| crystal | space group | case | method | remark | result | experimental value |
|---|---|---|---|---|---|---|
| monoclinic Fe2Pt3Ni2 | Cm | -2% biaxial strain in the (010) plane | DFT (PBEsol) | - | volume per atom 12.6 Å³ per atom | - |
| monoclinic Hf2ZrVN2 | Pm | - | DFT (PBEsol) | - | intrinsic resistivity at 300 K 37.9 micro-ohm cm | - |
| monoclinic ZnMoF5 | C2/c | - | HSE06 hybrid DFT | - | computed band-gap energy 3.91 eV | - |
| rhombohedral RhIr4 | R-3m | - | r2SCAN meta-GGA | - | C11 687 GPa; C12 213 GPa; C13 184 GPa; C33 703 GPa; C44 202 GPa; C14 -40.2 GPa | - |
| orthorhombic Cu2CdSiSe2S2 | Fmm2 | - | r2SCAN meta-GGA | - | modulus of rigidity (G) 28.1 GPa; E 74.9 GPa; Poisson ratio 0.33; ρ_calc 4.92 g/cm^3; bulk modulus −V(∂P/∂V) 73.3 GPa; universal anisotropy 0.84 | - |
| tetragonal KVCl4 | I4_1/amd | - | r²SCAN+U+rVV10 | - | m(V) 1.66 Bohr magnetons | - |
| trigonal CrVZrN3 | P3m1 | - | PBEsol+DMFT | - | largest persistent d-electron local moment in the paramagnet 2.388 Bohr magnetons; instantaneous d-shell moment (maximum over sites) 2.741 Bohr magnetons | - |
| tetragonal AgInSnSe4 | I-4 | - | PBEsol+D3(BJ) | - | computed band-gap energy 0.76 eV | AgInSnSe4 (tetragonal): band gap = 0.94 eV |
| orthorhombic RbSbB2O6 | Pmn2_1 | 121Sb Mössbauer parameters | r2SCAN meta-GGA | - | Sb Mössbauer shift δ (w.r.t. InSb) 9.96 mm/s; quadrupolar coupling constant at the Sb nucleus 2.71 mm/s; Vzz at the Sb nucleus -6.17 ×10²¹ V/m²; electric field gradient asymmetry η at the antimony nucleus 0.45 | - |
| rhombohedral Ba2CuO2Br | R-3m | - | r²SCAN+rVV10 | - | C11 73.0 GPa; C12 40.6 GPa; C13 33.6 GPa; C33 69.1 GPa; C44 14.8 GPa; C14 6.1 GPa | - |
| TbB4 | P4/mbm | - | r2SCAN meta-GGA | - | D(EF) 0.091 per eV per atom | - |
| monoclinic Rb2Na2CeO4 | C2/m | - | HSE06 hybrid DFT | - | computed band-gap energy 3.70 eV | - |
| Mg4SSe3 | Pm-3m | at 6 GPa | r2SCAN meta-GGA | without LO-TO splitting | ω_max(Γ) 283 cm-1 | - |
| tetragonal Sc4SbTe3 | I4/mmm | - | r²SCAN+rVV10 | - | reflection dip wavelength λ_dip 730 nm; minimum reflectance of the dip 24 % | - |
| tetragonal Sc2PtGa8 | P4/mmm | - | r2SCAN meta-GGA | - | Vzz at the Sc nucleus -0.28 ×10²¹ V/m²; electric field gradient asymmetry η at the scandium nucleus 0.00; Sc quadrupolar coupling constant CQ (absolute value) 1.48 MHz; highest Sc NQR frequency 0.318 MHz | - |
| orthorhombic ordered Sc0.75Al0.25N | Cmmm | - | OFR2 | - | computed band-gap energy 0.40 eV | - |